Calculated properties

When monoclinic Rb2GaPuCl6 (rubidium gallium plutonium chloride) (P21/c) is calculated with r²SCAN+U, the nearest-neighbour Pu–Cl distance is 2.72 angstrom, the nearest-neighbour Ga–Cl distance is 2.95 angstrom and the nearest-neighbour Rb–Cl distance is 3.30 angstrom.